{"compound": "Si5C3Ge2", "space_group": "I-4m2", "system": "-0.8% biaxial strain in the (001) plane", "method": "HISS", "theoretical band-gap energy [eV]": 0.0}